DFT results

According to r2SCAN+rVV10, amorphous Sb35Te65 (remark: a learned potential made the glass) has a vibrational entropy at 300 K of 6.13 k_B per atom and a zero-point energy of 16.4 meV/atom.
At the r²SCAN level, amorphous Co0.73Nb0.14Fe0.13 (remark: a learned potential made the glass) shows a vibrational entropy at 300 K of 3.64 k_B per atom and a zero-point energy of 35.5 meV/atom.
According to r2SCAN+rVV10, amorphous As0.45Te0.55 (remark: a learned potential made the glass) has a vibrational entropy at 300 K of 5.57 k_B per atom and a zero-point energy of 21.1 meV/atom.
At the r2SCAN+rVV10 level, amorphous Hf0.51Al0.34Ti0.15O1.83 (remark: a learned potential made the glass) shows a vibrational entropy at 300 K of 2.10 k_B per atom and a zero-point energy of 76.1 meV/atom.
According to r2SCAN+rVV10, amorphous In0.67Mg0.19W0.14O1.62 (remark: a learned potential made the glass) has a vibrational entropy at 300 K of 2.59 k_B per atom and a zero-point energy of 64.6 meV/atom.
At the r2SCAN+rVV10 level, amorphous aluminum silicon oxynitride (Si/(Al+Si) = 0.05, N/(N+O) = 0.23) (remark: a learned potential made the glass) shows a vibrational entropy at 300 K of 1.53 k_B per atom and a zero-point energy of 93.0 meV/atom.
According to r²SCAN, amorphous Fe0.62Mo0.12B0.26 (remark: a learned potential made the glass) has a vibrational entropy at 300 K of 2.86 k_B per atom and a zero-point energy of 52.6 meV/atom.
According to r2SCAN+rVV10, amorphous Si63Al17Ca10Ge10 oxide (remark: a learned potential made the glass) has a vibrational entropy at 300 K of 1.84 k_B per atom and a zero-point energy of 96.5 meV/atom.
At the r²SCAN level, amorphous Zr0.57Ir0.26Ta0.17 (remark: a learned potential made the glass) shows a vibrational entropy at 300 K of 4.83 k_B per atom and a zero-point energy of 23.8 meV/atom.
According to r2SCAN+rVV10, amorphous In0.19Ge0.47Se0.34 (remark: a learned potential made the glass) has a vibrational entropy at 300 K of 4.81 k_B per atom and a zero-point energy of 26.3 meV/atom.
According to r²SCAN, amorphous Fe0.68Zr0.06B0.26 (remark: a learned potential made the glass) has a vibrational entropy at 300 K of 2.86 k_B per atom and a zero-point energy of 52.3 meV/atom.
At the r2SCAN+rVV10 level, amorphous Hf0.62Zr0.33La0.05O1.98 (remark: a learned potential made the glass) shows a vibrational entropy at 300 K of 2.42 k_B per atom and a zero-point energy of 66.9 meV/atom.